Calculated properties

With DFT-HSE06, we obtain for Li2GeSe3 in No. 44 (biaxial ε∥ = -1%, (001) plane) a lowest optical phonon frequency at Γ (imaginary shown as negative) of 51.02 cm-1. With r2SCAN+D4, we obtain for Ca3AlAsO3 in P63/mmc a lowest optical phonon frequency at Γ (imaginary shown as negative) of -199.9 cm-1, a relative permittivity εr (electronic contribution, averaged over directions) of 5.427 and a directionally averaged long-wavelength refractive index of 2.330. With PET-OMAD-S+D3(BJ) (machine-learned potential), we obtain for N2O in No. 62 (at 2 gigapascals) a lowest optical phonon frequency at Γ (imaginary shown as negative) of 45.01 cm-1. Calculations on ZnWF6 in No. 148 with DFT-PBEsol yield a lowest optical phonon frequency at Γ (imaginary shown as negative) of 110.0 cm-1. With PET-MAD-S 1.6 (machine-learned potential), we obtain for ordered PbCdS1.5Se0.5 in No. 166 (applied [1-100]–[0001] shear of +3.6%) a lowest optical phonon frequency at Γ (imaginary shown as negative) of 40.98 cm-1. With MACE-MPA-0 (machine-learned potential), we obtain for Cd3Mg3S5Te in No. 156 a lowest optical phonon frequency at Γ (imaginary shown as negative) of 22.43 cm-1. Calculations on TiS in No. 194 with MACE-MPA-0 (machine-learned potential) yield a lowest optical phonon frequency at Γ (imaginary shown as negative) of 199.2 cm-1. Calculations on Rb2AuI in No. 225 with DFT-PBEsol yield a lowest optical phonon frequency at Γ (imaginary shown as negative) of 40.37 cm-1, a relative permittivity εr (electronic contribution, averaged over directions) of 4.197, a directionally averaged long-wavelength refractive index of 2.049 and a Δn (ne − no) of 0.000.